Crystal; Symmetry; Theory; Result
SrCaTi2O6; Cmcm; LAK; "volume of the unit cell 474.6 Å³; number of atoms in the cell 40"
hexagonal Sn₃Th₅O; P6₃/mcm, hexagonal; r²SCAN; "volume of the unit cell (Z = 2) 482.8 Å³; volume per atom 26.82 Å³"
HfIr; P4/mmm; LDA; "volume of the unit cell 33.10 Å³; number of atoms in the cell 2"
In2Al5As5Sb2; R3m; GGA-PBEsol; "volume of the unit cell (hexagonal axes, Z = 3) 1093 Å³; volume per atom 26.04 Å³"
rhombohedral Cs₂FBr; R3̄m, rhombohedral; GGA-PBE; volume of the unit cell (hexagonal axes, 12 atoms) 457.3 Å³
cubic InAl₃P₄; P4̄3m, cubic; GGA-PBE; "volume of the unit cell 177.0 Å³; number of formula units Z 1; volume per atom 22.13 Å³"
orthorhombic CrGe₂S₃; Immm, orthorhombic; GGA-PBEsol; "volume of the unit cell 212.6 Å³; number of formula units Z 2; volume per atom 17.71 Å³"
β-gallium nitride; -; MACE-MPA-0+D3(BJ) (machine-learned potential); "volume of the unit cell 91.28 Å³; number of formula units Z 4"
monoclinic Bi₄STeSe₄; Cm, monoclinic; GFN1-xTB (tight binding); "volume of the unit cell 519.1 Å³; number of formula units Z 2; volume per atom 25.96 Å³"
D023 hafnium trialuminide; -; r²SCAN; volume of the unit cell (16 atoms) 269.2 Å³
tetragonal MnCuF₄; I4₁md, tetragonal; r²SCAN+U; "volume of the unit cell 299.3 Å³; number of formula units Z 4"
orthorhombic CrGa₂GeO₈; Amm2, orthorhombic; r²SCAN; volume of the unit cell (Z = 2) 270.2 Å³
orthorhombic WV₃C₄; Fmm2, orthorhombic; r²SCAN; "volume of the unit cell 306.9 Å³; number of formula units Z 4"
tetragonal BiFe₂V₂As; P4̄m2, tetragonal; GGA-PBEsol; "volume of the unit cell 90.31 Å³; number of atoms in the cell 6; volume per atom 15.05 Å³"
HfTiAgCu; P4mm; LDA; "volume of the unit cell 63.34 Å³; number of atoms in the cell 4; volume per atom 15.84 Å³"
rhombohedral Sn₂Na₃ClF₆; R3̄c, rhombohedral; LAK; volume of the unit cell (hexagonal axes, 72 atoms) 1219 Å³
orthorhombic Nb₂MgCaB₈; Immm, orthorhombic; HSE; "volume of the unit cell 237.9 Å³; number of formula units Z 2"
MgInBr3; Pnma; r²SCAN; "volume of the unit cell 590.7 Å³; number of formula units Z 4"
Ca6CBi2; Fm-3m; r²SCAN; "volume of the unit cell 1036 Å³; number of atoms in the cell 36"
rhombohedral ScNaS₂; R3̄m, rhombohedral; r²SCAN; "volume of the unit cell (hexagonal axes) 241.1 Å³; number of formula units Z 3"
rhombohedral ScInO₃; R3m, rhombohedral; MACE-MPA-0 (machine-learned potential); volume of the unit cell (hexagonal axes, Z = 3) 214.6 Å³
monoclinic Ga₂CdHf; C2/m, monoclinic; GGA-PBEsol; volume of the unit cell (8 atoms) 140.9 Å³
trigonal Cd₆Se₅Te; P3m1, trigonal; r²SCAN; volume of the unit cell (12 atoms) 358.5 Å³
hexagonal Al₃IrTa₂; P6₃/mmc, hexagonal; r²SCAN; volume of the unit cell (Z = 2) 183.1 Å³